DFT results

Formula, Symmetry, Method, Remark, net magnetisation per formula unit [Bohr magnetons]
PuOI, P4/nmm, r2SCAN+rVV10, the magnetic order is undecided, 0.00
rhombohedral AlIrS₃, "R3c, no. 161", r2SCAN meta-GGA, -, 0.00
monoclinic Bi₂WO₆, "C2/m, no. 12", r2SCAN+rVV10, -, 0.00
orthorhombic UCoGe, "Pnma, no. 62", PBEsol+SOC, -, 0.93
tetragonal LaCoSi, "P4/nmm, no. 129", r2SCAN meta-GGA, -, 0.00
hexagonal NbBeB, "P6₃/mmc, no. 194", r2SCAN meta-GGA, -, 0.00
orthorhombic RbCeF₄, "Pnma, no. 62", r2SCAN+U, -, 1.00
trigonal Na₃LiBe₄Sb₄, "P3̄m1, no. 164", HSE06+D3, -, 0.00
hexagonal LuAuAl, "P6̄2m, no. 189", r2SCAN meta-GGA, -, 0.00
monoclinic Ga₂Ti₄O₉, "C2/c, no. 15", r2SCAN meta-GGA, the magnetic order is undecided, 0.00
tetragonal Hf₂MoGe₂, "P4/mbm, no. 127", r2SCAN meta-GGA, -, 0.00
MnAgCuAl, F-43m, HSE06 hybrid DFT, another spin order may be lower, 4.08
MnAgZnIn, P4mm, AM05, another spin order may be lower, 3.02
thiospinel CuIr2S4, Fd-3m, r2SCAN+rVV10, -, 0.00
rhombohedral ZnCoS₂, "R3m, no. 160", r2SCAN+rVV10, -, 0.00
orthorhombic TiMoN₂, "Pmmn, no. 59", HSE06 hybrid DFT, -, 0.00
tetragonal K₂MoF₆, "I4/mmm, no. 139", r2SCAN meta-GGA, -, 0.00
orthorhombic Co₃Ni₂Ag₃, "Cmmm, no. 65", HSE06 hybrid DFT, "doubtful: the run may have ended in a false, metastable or unconverged electronic or spin state; another spin order may be lower", 7.18
tetragonal Zr₅NiSb₉, "P4/n, no. 85", r2SCAN meta-GGA, -, 0.00
triclinic MgAuF₅, "P1̄, no. 2", r2SCAN meta-GGA, -, 0.00
orthorhombic Cu₃PSe₄, "Pmn2₁, no. 31", HSE06 hybrid DFT, -, 0.00
hexagonal Gd₂C, "P6₃/mmc, no. 194", DFT (PBE), -, 14.75
monoclinic MnMoAs₂Cl₂, "Cm, no. 8", optB88-vdW, another spin order may be lower, 2.54
CaNiP2O7, P-1, r2SCAN+U, -, 0.00